Simulation summary

At the r2SCAN meta-GGA level, SrRu₂O₈ (R-3) shows a variation of reflectance R with polarisation at 633 nm of 1 points, an average interband ε_2 from 800 to 2500 nm of 0.3, a volume-normalized absorption cross-section of a small spherical particle in water, averaged over λ = 700–1350 nm of 0.047 μm² per μm³ and a volume-normalized absorption cross-section of a small spherical particle in water, averaged over λ = 400–700 nm of 2.9 μm² per μm³.
At the r2SCAN meta-GGA level, Fe₄Co₃ (R-3m) shows a bare Drude plasma energy of 6.70 eV, a lowest principal unscreened plasma frequency of 6.52 eV, a lowest plasmon excitation energy of 8.90 eV, a solar energy absorption of an opaque layer of 37 %, a daylight transmittance of a 10 nm film of 25 % and a width of the energy range where the principal components of Re ε differ in sign of 0.00 eV.
At the r2SCAN meta-GGA level, K3ScPu2O9 (P-3m1) shows an electron effective mass m* of 9.70 m_0.
At the r2SCAN meta-GGA level, AlGe₂N₄ (I-42d) shows a spin polarization P of the electric current (P < 0 for minority spin) of -100 %, a smallest principal value of the plasma frequency tensor of 2.28 eV, a ħω_p (largest principal component) of 2.28 eV, a ρ × λ of 35.9 10⁻¹⁶ Ω m², a resistivity–mean free path product along the most favorable axis of 35.9 10⁻¹⁶ Ω m² and a highest ρλ among the transport axes of 36.0 10⁻¹⁶ Ω m².